DFT results

When YFe$_{4}$P$_{2}$ (space group P4$_{2}$/mnm) is calculated with r2SCAN meta-GGA, the per-atom electron population of the occupied Y(4d) states is 2.4, the centre of gravity of the occupied Y 4d states with respect to the Fermi energy is -3.12 eV, the per-atom electron population of the occupied Fe(3d) states is 6.7, the centre of gravity of the occupied Fe 3d states with respect to the Fermi energy is -2.86 eV, the per-atom electron population of the occupied P(3p) states is 4.0 and the centre of gravity of the occupied P 3p states with respect to the Fermi energy is -4.73 eV.